Task: estimate the PET-MAD-S 1.6 (machine-learned potential) result for zinc blende cadmium(II) selenide [F-43m].
Answer: volume of the conventional unit cell 230.9 Å³ and number of formula units Z 4

Task: estimate the LAK result for Heusler Co2MnSi [Fm-3m].
Answer: volume of the conventional unit cell 180.8 Å³ and number of formula units Z 4

Task: estimate the r²SCAN result for TiO2 [Cmcm].
Answer: volume of the conventional unit cell 156.1 Å³, number of formula units Z 4 and volume per atom 13.01 Å³

Q: What does rev-vdW-DF2 give for CaSn$_{2}$Ge$_{3}$Te$_{6}$ [Pm]?
A: The volume of the conventional unit cell (12 atoms) is 368.6 Å³.

Task: estimate the PBEsol result for Mg$_{2}$HgZnS$_{4}$ [Cm].
Answer: volume of the conventional unit cell 659.9 Å³, number of formula units Z 4 and volume per atom 20.62 Å³

Task: estimate the GFN1-xTB (tight binding) result for ZrSi$_{2}$N$_{4}$ [P2$_{1}$/m].
Answer: volume of the conventional unit cell (14 atoms) 179.9 Å³

Task: estimate the PBEsol result for InGaPSb [P4mm].
Answer: volume of the conventional unit cell 95.02 Å³, number of atoms in the cell 4 and volume per atom 23.76 Å³

Task: estimate the r²SCAN result for Rb$_{2}$CaClI$_{3}$ [Immm].
Answer: volume of the conventional unit cell (Z = 2) 614.8 Å³

Q: What does PBEsol give for α-NaAlO2 [R-3m]?
A: The volume of the conventional unit cell (hexagonal axes, 12 atoms) is 113.6 Å³.

Task: estimate the SevenNet-l3i5 (machine-learned potential) result for copper iron tin selenide [I-42m].
Answer: volume of the conventional unit cell (16 atoms) 376.0 Å³

Task: estimate the SCAN+rVV10 result for zirconium(IV) telluride [R-3m].
Answer: volume of the conventional unit cell (hexagonal axes) 289.1 Å³ and number of formula units Z 3

Q: What does PET-MAD-S 1.6+D3(BJ) (machine-learned potential) give for InGaSSe [R3m]?
A: The volume of the conventional unit cell (hexagonal axes) is 302.5 Å³ and the number of formula units Z is 3.

Q: What does PBEsol give for Rh$_{8}$Ni [I4/mmm]?
A: The volume of the conventional unit cell is 237.8 Å³ and the number of formula units Z is 2.

Task: estimate the PBEsol result for Zr6Cr7 [R-3m].
Answer: volume of the conventional unit cell (hexagonal axes, 39 atoms) 618.1 Å³ and volume per atom 15.85 Å³

Task: estimate the r²SCAN result for B$_{4}$BiAsSb$_{2}$ [Amm2].
Answer: volume of the conventional unit cell (Z = 2) 282.0 Å³

Task: estimate the r²SCAN+U result for HgFe$_{2}$NbO$_{6}$ [Immm].
Answer: volume of the conventional unit cell (Z = 4) 759.6 Å³ and volume per atom 18.99 Å³

Q: What does SG4 give for HgPbZn$_{2}$Te$_{4}$ [C2/m]?
A: The volume of the conventional unit cell is 413.8 Å³ and the number of atoms in the cell is 16.

Task: estimate the r²SCAN+SOC result for Y2AsBi [P4/nmm].
Answer: volume of the conventional unit cell 258.1 Å³, number of formula units Z 2 and volume per atom 32.26 Å³

Q: What does PBEsol give for Zn$_{5}$S$_{3}$SeTe [Imm2]?
A: The volume of the conventional unit cell is 429.1 Å³ and the number of atoms in the cell is 20.

Q: What does r²SCAN give for In$_{2}$Ti$_{2}$Nb$_{2}$N$_{3}$ [P-3m1]?
A: The volume of the conventional unit cell is 121.9 Å³ and the number of formula units Z is 1.

Task: estimate the PBE result for Ba3Co8B6 [Fmmm].
Answer: volume of the conventional unit cell (68 atoms) 857.5 Å³

Q: What does r²SCAN give for KCuCoS$_{2}$ [Cccm]?
A: The volume of the conventional unit cell (Z = 4) is 391.0 Å³.

Task: estimate the PET-OMat-S (machine-learned potential) result for Al$_{2}$PAs [R3m].
Answer: volume of the conventional unit cell (hexagonal axes) 266.0 Å³ and number of formula units Z 3

Task: estimate the r²SCAN result for RbKSnCl$_{6}$ [I-4].
Answer: volume of the conventional unit cell (18 atoms) 517.8 Å³ and volume per atom 28.77 Å³